DFT results

Task: estimate the derived from r²SCAN, and from the RPA on the lowest face (on RPBE's orbitals, with r²SCAN's relaxation) result for FeSi-type AlPt.
Answer: shear modulus–atomic spacing product normalised to the RPA surface energy γ_RPA 11.3